Simulation summary

Ba3Ag2Ge4 (#12) / DFT-r2SCAN / calculated energy band gap 0.00 eV
NaHg2AlS4 (#121) / M06-SX / calculated energy band gap 2.21 eV